Computed values

compound & space group & theory & result \\
\hline
ScZrInN & #164 & r²SCAN & magnetic moment 0.00 μB per formula unit \\
NaCd & #227 & r²SCAN & magnetic moment 0.00 μB/formula unit \\